Calculations on CuSiO3 (copper metasilicate) (Pmn21) with DFT (PBE) yield a volume of the unit cell of 144.2 Å³ and a number of atoms in the cell of 10. Calculations on Sn2Na7H (Cmcm) with r2SCAN meta-GGA yield a volume of the unit cell of 1002 Å³ and a number of formula units Z of 4. With DFT (PBEsol), we obtain for MgZnO2 (P4/mmm) a volume of the unit cell (4 atoms) of 38.24 Å³ and a volume per atom of 9.561 Å³. Calculations on SrO2 (strontium peroxide) (Immm) with r2SCAN meta-GGA yield a volume of the unit cell (Z = 2) of 91.77 Å³. Calculations on AlGa2As2Sb (P3m1) with PBE+D3(BJ) yield a volume of the unit cell of 149.2 Å³, a number of formula units Z of 1 and a volume per atom of 24.87 Å³. With r2SCAN meta-GGA, we obtain for CuPd3Sb8 (R-3) a volume of the unit cell (hexagonal axes) of 826.9 Å³ and a number of formula units Z of 3. With SevenNet-l3i5 (machine-learned potential), we obtain for Co3SeSn2S (R3m) a volume of the unit cell (hexagonal axes, Z = 3) of 346.2 Å³. With SevenNet-0 (machine-learned potential), we obtain for WMoO6 (P4mm) a volume of the unit cell of 116.2 Å³ and a number of formula units Z of 1. Calculations on Sc2BiSbS4 (C2) with HSEsol yield a volume of the unit cell (16 atoms) of 375.1 Å³. Calculations on AlGa3Se4 (C2) with SevenNet-0 (machine-learned potential) yield a volume of the unit cell of 394.2 Å³ and a number of formula units Z of 2. Calculations on InBa2SbP (P21/m) with DFT (PBEsol) yield a volume of the unit cell of 344.9 Å³, a number of formula units Z of 2 and a volume per atom of 34.49 Å³. With r2SCAN meta-GGA, we obtain for CoAlGe (P21/m) a volume of the unit cell (Z = 2) of 86.34 Å³.